crystal  space group  measured  method  result
CsRbGa2As2O7  Imm2  -  r²SCAN  energy above hull 9 meV/atom; cohesive energy 4.35 eV/atom; density 4.10 g/cm³
monoclinic TlCuZn2Br6  No. 15  -  r2SCAN+rVV10  energy above hull 65 meV/atom; cohesive energy 2.68 eV/atom; density 4.73 g/cm³; formation energy with spin-orbit coupling -0.790 eV/atom
SrCuO2(O2)  P-1  -  r²SCAN  energy above hull 91 meV/atom; cohesive energy 4.14 eV/atom; density 4.50 g/cm³
YbSnBr4  P2/m  -  r2SCAN+rVV10  energy above hull 52 meV/atom; cohesive energy 3.43 eV/atom; density 5.18 g/cm³; formation energy with spin-orbit coupling -1.464 eV/atom
Al2SnBr8  C2/m  -  r2SCAN+rVV10  energy above hull 18 meV/atom; cohesive energy 3.20 eV/atom; density 3.65 g/cm³; formation energy with spin-orbit coupling -1.117 eV/atom
monoclinic C13H13ClFNO6  No. 4  -  r2SCAN+rVV10  energy above hull 355 meV/atom; cohesive energy 4.77 eV/atom; density 1.61 g/cm³
monoclinic SF6  No. 12  SF6 (phase not stated): density = 2.51 g/cm³ (solid)  r2SCAN+rVV10  energy above hull 0.0 meV/atom; cohesive energy 3.16 eV/atom; density 2.93 g/cm³
monoclinic Ca2ScF7  No. 14  -  r²SCAN  energy above hull 7 meV/atom; cohesive energy 5.68 eV/atom; density 3.56 g/cm³
tetragonal RbKGeBr4  No. 107  -  r2SCAN+rVV10  energy above hull 46 meV/atom; cohesive energy 3.05 eV/atom; density 3.51 g/cm³
cubic Cu3MnS4  No. 215  -  r²SCAN  energy above hull 38 meV/atom; cohesive energy 3.80 eV/atom; density 3.94 g/cm³
monoclinic RbCu(SeO4)2  No. 12  -  r²SCAN  energy above hull 50 meV/atom; cohesive energy 3.55 eV/atom; density 3.91 g/cm³
orthorhombic CsNa2CuCl4  No. 63  -  r2SCAN+rVV10  energy above hull 30 meV/atom; cohesive energy 3.35 eV/atom; density 3.21 g/cm³